First-principles data

r²SCAN run on TlNa₃F₆ (space group #165) finished: net magnetic moment = 0.00 μB per formula unit
r²SCAN+rVV10 run on Sn₂Li₂S₃ (space group #15) finished: net magnetisation per formula unit = 0.00 Bohr magnetons
HSE06 run on VNiO₄ (space group #12) finished: magnetic moment = 1.00 μB per formula unit
WC run on VCo2Sn (space group Fm-3m) finished: magnetic moment = 2.96 μB/formula unit
r²SCAN+rVV10 run on Rb₂P₂S₆ (space group #71) finished: magnetic moment = 0.00 μB/formula unit
PBEsol run on CuAg₂Co (space group #40) (remark: another spin order may be lower) finished: net magnetisation per formula unit = 1.41 Bohr magnetons
r²SCAN run on CoNaCs₂F₆ (space group #166) (remark: other calculations of this phase find no net moment) finished: net magnetisation per formula unit = 4.0 Bohr magnetons
r²SCAN run on In₂Ca₃O₆ (space group #5) finished: net moment = 0.00 μB/formula unit